tetragonal Ca5Au4Ge (space group #123) by DFT (r2SCAN) => wavelength (dip in reflectance) 410 nm, reflectance (dip in reflectance) 37 %
Y3Sc (space group Pmm2) by DFT (r2SCAN) => wavelength (dip in reflectance) 720 nm, reflectance (dip in reflectance) 51 %
Zr4ZnC3 (space group P63/mmc) by DFT (r2SCAN) => wavelength (dip in reflectance) 600 nm, reflectance (dip in reflectance) 35 %
hexagonal BaFe2H6 (space group #191) by DFT (r2SCAN) => wavelength (dip in reflectance) 440 nm, reflectance (dip in reflectance) 19 %